formula & space group & method & remark & result \\
\hline
AlIn₂TiO₆ & #146 & DFT (r2SCAN) & - & cell volume V (hexagonal axes) 328.6 Å³; number of formula units Z 3 \\
PtSSe & #11 & optB88-vdW & - & cell volume V (Z = 2) 123.3 Å³; volume per atom 20.55 Å³ \\
PbSn₂Si₂ & #160 & PW91 & - & cell volume V (hexagonal axes, Z = 6) 938.8 Å³ \\
Pd2In3 & P-3m1 & DFT-PBEsol & - & cell volume V 98.18 Å³; number of atoms in the cell 5 \\
AlInSc₂N₄ & #160 & DFT-PBEsol & - & cell volume V (hexagonal axes) 259.2 Å³; number of formula units Z 3 \\
Ti3Mo4 & C2/m & DFT (r2SCAN) & - & cell volume V (14 atoms) 222.3 Å³ \\
MoTa₇N₈ & #44 & DFT (r2SCAN) & - & cell volume V (Z = 2) 341.8 Å³; volume per atom 10.68 Å³ \\
Co3TiS5 & I-4 & r2SCAN+rVV10 & - & cell volume V 2341 Å³; number of atoms in the cell 144 \\
SnPtCuAg & #216 & SevenNet-l3i5 (machine-learned potential) & - & cell volume V 268.0 Å³; number of atoms in the cell 16; volume per atom 16.75 Å³ \\
SnHf₃S₈ & #164 & rVV10 & - & cell volume V (Z = 1) 277.0 Å³ \\
ZnSiN2 & P3m1 & DFT-PBE & - & cell volume V (4 atoms) 43.17 Å³ \\
Hg5S3SeTe & R3m & Stillinger-Weber (force field) & - & cell volume V (hexagonal axes) 815.1 Å³; number of formula units Z 3 \\
MnP-type IrSi & Pnma & DFT-PBEsol & - & cell volume V 111.9 Å³; number of formula units Z 4 \\
SrBi2O6 & P-31m & hybrid DFT (HSE06) & - & cell volume V (9 atoms) 143.4 Å³; volume per atom 15.93 Å³ \\
Pd₂CsTe₃ & #166 & r2SCAN+rVV10 & - & cell volume V (hexagonal axes) 1160 Å³; number of atoms in the cell 36 \\
GaAuSr & #62 & SevenNet-l3i5 (machine-learned potential) & - & cell volume V 294.4 Å³; number of atoms in the cell 12 \\
AlZnPS & #160 & DFT (r2SCAN) & - & cell volume V (hexagonal axes, Z = 3) 244.4 Å³ \\
Sn₃Pd₂La₃ & #63 & DFT (r2SCAN) & - & cell volume V 851.5 Å³; number of formula units Z 4; volume per atom 26.61 Å³ \\
B1 GaN & - & GFN1-xTB (tight binding) & - & cell volume V 88.36 Å³; number of atoms in the cell 8 \\
SnHfPbBaO₆ & #82 & DFT-PBE & - & cell volume V 286.3 Å³; number of atoms in the cell 20 \\
C36 ZrFe2 & P63/mmc & DFT (r2SCAN) & - & cell volume V (24 atoms) 359.5 Å³ \\
V₉Sc₇O₂₄ & #1 & r2SCAN+U & - & cell volume V (Z = 1) 442.0 Å³ \\
BaBi2PdO5 & P4/mbm & DFT-PBEsol & - & cell volume V (18 atoms) 266.3 Å³ \\
antifluorite K₂Te & - & DFT (r2SCAN) & - & cell volume V 547.2 Å³; number of formula units Z 4 \\
Mn5C2 & C2/c & DFT (r2SCAN) & - & cell volume V (Z = 4) 245.9 Å³; volume per atom 8.781 Å³ \\
TiFe₂O₄ & #15 & r2SCAN+U & - & cell volume V 313.6 Å³; number of atoms in the cell 28 \\
ordered In₀.₅Al₀.₅Bi & #38 & DFT-PBEsol & - & cell volume V 217.7 Å³; number of atoms in the cell 8 \\
Bi₂LuO₄Br & #123 & MACE-MPA-0 (machine-learned potential) & - & cell volume V 138.7 Å³; number of formula units Z 1; volume per atom 17.33 Å³ \\
B2 YIn & - & PET-MAD-S 1.6 (machine-learned potential) & - & cell volume V 52.96 Å³; number of formula units Z 1; volume per atom 26.48 Å³ \\
AsS & #225 & PET-OMAD-S (machine-learned potential) & - & cell volume V (8 atoms) 148.7 Å³; volume per atom 18.59 Å³ \\
GaAlNi₄Ti₂ & #123 & MS1 & doubtful: the cell isn't fully relaxed & cell volume V (8 atoms) 100.5 Å³ \\
rutile-type RuO₂ & - & DFT-PBE & - & cell volume V (6 atoms) 63.72 Å³; volume per atom 10.62 Å³ \\